Computed values

Crystal; Symmetry; Method; Result
La5NSn2Te; P4/mmm, tetragonal; r2SCAN+rVV10; "saturation magnetization 0.015 T; spin polarisation P(EF) 10 %"
CrMnO5Y; P2_1/c, monoclinic; r2SCAN+U; saturation magnetization 0.80 T
Cl6KMnSr; C2/c, monoclinic; r2SCAN+U+rVV10; saturation magnetization 0.18 T
Sb2Sc5Te2; Cmce, orthorhombic; r²SCAN; "saturation magnetization 0.033 T; spin polarisation P(EF) -23 %"
Fe6CoPt; R-3m; r²SCAN; "saturation magnetization 2.29 T; spin polarisation P(EF) -31 %"
Ni7Rh2Pd; P-1; r²SCAN; "saturation magnetization 0.75 T; spin polarisation P(EF) -74 %"
Al4Fe3Mn2; P-3m1, trigonal; r²SCAN; "saturation magnetization 1.33 T; spin polarisation P(EF) -31 %"
Na3LuF7; Cm; r²SCAN; "saturation magnetization 0.078 T; spin polarisation P(EF) -99 %"
TiNiSi-type CoMnSi; -; r²SCAN; "saturation magnetization 1.28 T; spin polarisation P(EF) 1 %"
RbYbInSe3; Cmcm; r2SCAN+rVV10; "saturation magnetization 0.008 T; spin polarisation P(EF) -83 %"
AcK2PuSe4; P2/m, monoclinic; r2SCAN+rVV10; saturation magnetization 0.23 T
AgCeEuTe3; Cmcm, orthorhombic; r2SCAN+rVV10; saturation magnetization 0.49 T
Co4FeZr; F-43m, cubic; r²SCAN; "saturation magnetization 1.32 T; spin polarisation P(EF) -30 %"
Cr4CuInS8; R3m, rhombohedral; r²SCAN; "saturation magnetization 0.54 T; spin polarisation P(EF) 100 %"
Pu2Br3F; C2/m; r2SCAN+rVV10; "saturation magnetization 0.80 T; spin polarisation P(EF) 100 %"
CaNi14Y3; R3m, rhombohedral; r²SCAN; "saturation magnetization 0.18 T; spin polarisation P(EF) -43 %"
AgBr6Fr2Pu; Fm-3m, cubic; r2SCAN+U; saturation magnetization 0.16 T
NaTlPuF6; P-31c; r2SCAN+U; saturation magnetization 0.26 T
AlCs2O12Pu3; R-3m, rhombohedral; r²SCAN; saturation magnetization 0.12 T
YSc2S2; R-3m; r²SCAN; "saturation magnetization 0.084 T; spin polarisation P(EF) -48 %"
Cs2S6TiU2; C2/m, monoclinic; r2SCAN+rVV10; "saturation magnetization 0.22 T; spin polarisation P(EF) 100 %"
AmO2Rb; R-3m, rhombohedral; r²SCAN; saturation magnetization 0.95 T
F9K3Mg2Na; P-3m1, trigonal; r²SCAN; "saturation magnetization 0.057 T; spin polarisation P(EF) -100 %"
CaCo5Si3; Cmcm, orthorhombic; r²SCAN; "saturation magnetization 0.47 T; spin polarisation P(EF) 11 %"